WFe5 (space group F-43m) by r2SCAN → reflectance (450 nm) 53 %, reflectance (550 nm) 59 %, reflectance (633 nm) 62 %, reflectance (650 nm) 62 %
Ti2V3Si4 (space group P21/c) by r2SCAN → reflectance (450 nm) 45 %, reflectance (550 nm) 48 %, reflectance (633 nm) 51 %, reflectance (650 nm) 51 %
Y6Ru5Zn (space group Immm) by r2SCAN → reflectance (450 nm) 39 %, reflectance (550 nm) 47 %, reflectance (633 nm) 55 %, reflectance (650 nm) 57 %
Y3Rh2IrSn3 (space group P-62m) by r2SCAN → reflectance (450 nm) 47 %, reflectance (550 nm) 47 %, reflectance (633 nm) 45 %, reflectance (650 nm) 44 %
GeAsTe2 (space group Pmmm) by r²SCAN+rVV10 → reflectance (450 nm) 84 %, reflectance (550 nm) 84 %, reflectance (633 nm) 85 %, reflectance (650 nm) 84 %
Nb2BeB (space group Amm2) by r2SCAN → reflectance (450 nm) 47 %, reflectance (550 nm) 50 %, reflectance (633 nm) 51 %, reflectance (650 nm) 52 %
ZrRh (space group Pnma) by r2SCAN → reflectance (450 nm) 51 %, reflectance (550 nm) 51 %, reflectance (633 nm) 51 %, reflectance (650 nm) 52 %
Cu2(SeH)Se (space group C2/m) by r²SCAN+rVV10 → reflectance (450 nm) 18 %, reflectance (550 nm) 14 %, reflectance (633 nm) 11 %, reflectance (650 nm) 12 %
CaNiZn (space group C2/m) by r2SCAN → reflectance (450 nm) 52 %, reflectance (550 nm) 52 %, reflectance (633 nm) 55 %, reflectance (650 nm) 56 %
La8Zn2Al (space group C2/m) by r2SCAN → reflectance (450 nm) 66 %, reflectance (550 nm) 68 %, reflectance (633 nm) 67 %, reflectance (650 nm) 67 %
Sc2HfSe4 (space group Cmmm) by r2SCAN → reflectance (450 nm) 28 %, reflectance (550 nm) 19 %, reflectance (633 nm) 10 %, reflectance (650 nm) 10 %
Y2ScSi2 (space group P4/mbm) by r2SCAN → reflectance (450 nm) 48 %, reflectance (550 nm) 46 %, reflectance (633 nm) 46 %, reflectance (650 nm) 45 %